Computed values

[r²SCAN] V4SnSiC2 in P-6m2: total magnetic moment per atom = 0.08 μB per atom
[HSE06] olivine Mn2GeS4, (110) slab, a half-occupied layer of Mn termination above 2 S, GeS2, Mn, a half-occupied layer of Mn and Mn, from the bulk band edges: E_vac − E_VBM = 4.58 eV
[r2SCAN+rVV10] RbTlClF in P3m1: ΔE_hull = 68 meV atom⁻¹, atomisation energy per atom = 3.36 eV/atom, density = 5.42 g/cm^3, ΔE_f with SOC = -1.973 eV/atom
[r²SCAN] BaPdN in P42/mmc: absorptive part ε_2 of the interband dielectric function averaged from 800 to 2500 nm = 7.1
[r²SCAN] Er2Cu2O5 in Pna21: total magnetic moment μ_tot excluding 4f electrons = 0.00 μB per formula unit
[r2SCAN + SOC] Sr2Bi2O5 in Pnma, conduction-band electrons: (S²σ/τ)_max at room temperature = 21 ×10¹⁰ W/(m K² s), (S²σ/τ)_max at T = 600 K = 45 ×10¹⁰ W/(m K² s), (S²σ/τ)_max at T = 900 K = 66 ×10¹⁰ W/(m K² s)
[r2SCAN with HSE06 band edges] monoclinic Ba2TiO4, La(Ba), at (0.03, -0.0, 0.3) on a 4e lattice site: E(+1/0) - E_VBM = 4.57 eV, E_CBM - E(+1/0) = 1.17 eV
[r²SCAN] Ag6Sn in R-3m: number of electrons in occupied 4d states per Ag atom = 9.9, band center ε_4d − E_F of occupied Ag states = -4.88 eV, number of electrons in occupied 5s states per Sn atom = 1.7, band center ε_5s − E_F of occupied Sn states = -7.55 eV, number of electrons in occupied 5p states per Sn atom = 3.3, band center ε_5p − E_F of occupied Sn states = -3.27 eV